La$_5$O$_{10}$Se$_2$Br$_3$ [C2/m]
functional: r2SCAN
energy above hull: 0.0 meV/atom
cohesive energy: 5.61 eV/atom
density: 5.44 g/cm³

CdTeAt [C2/m]
functional: r2SCAN+rVV10
energy above hull: 30 meV/atom
density: 6.49 g/cm³
formation energy with spin-orbit coupling: -0.350 eV/atom

AuRb$_6$I$_5$ [C2/m]
functional: r2SCAN+rVV10
energy above hull: 23 meV/atom
cohesive energy: 2.78 eV/atom
density: 3.93 g/cm³
formation energy with spin-orbit coupling: -1.423 eV/atom

GeSe$_2$ (germanium diselenide) [Fdd2]
functional: r2SCAN+rVV10
energy above hull: 11 meV/atom
cohesive energy: 3.44 eV/atom
density: 4.38 g/cm³
expt.: GeSe2 (orthorhombic): density = 4.345 g/cm³; GeSe2 (phase not stated): cohesive energy = 3.14 eV per atom (heats of formation)

PaScSe$_4$ [C2/m]
functional: r2SCAN+rVV10
energy above hull: 22 meV/atom
cohesive energy: 5.32 eV/atom
density: 5.82 g/cm³
formation energy with spin-orbit coupling: -1.688 eV/atom

C$_{14}$H$_{12}$Br$_2$O$_2$ [C2/c]
functional: r2SCAN+rVV10
energy above hull: 233 meV/atom
cohesive energy: 4.93 eV/atom
density: 1.91 g/cm³

Rh$_2$CaTeO$_6$ [R3]
functional: r2SCAN
energy above hull: 103 meV/atom
cohesive energy: 4.64 eV/atom
density: 6.57 g/cm³
formation energy with spin-orbit coupling: -1.407 eV/atom

Cr$_3$Ag$_8$O$_{12}$I$_2$ [P6$_3$/m]
functional: r2SCAN
energy above hull: 0.0 meV/atom
cohesive energy: 3.85 eV/atom
density: 6.21 g/cm³
formation energy with spin-orbit coupling: -1.043 eV/atom

UNiBaS$_4$ [P$\bar{1}$]
functional: r2SCAN
energy above hull: 59 meV/atom
cohesive energy: 5.03 eV/atom
density: 5.70 g/cm³
formation energy with spin-orbit coupling: -1.607 eV/atom

C$_{20}$H$_{13}$NO$_2$ [P2$_1$]
functional: r2SCAN+rVV10
energy above hull: 219 meV/atom
cohesive energy: 5.47 eV/atom
density: 1.38 g/cm³

Y$_2$TmNa$_3$S$_6$ [C2/m]
functional: r2SCAN
remark: 4f levels left out
energy above hull: 0.0 meV/atom
density: 3.76 g/cm³

CuCrP$_2$O$_8$ [P2$_1$/m]
functional: r2SCAN+U
energy above hull: 64 meV/atom
density: 3.82 g/cm³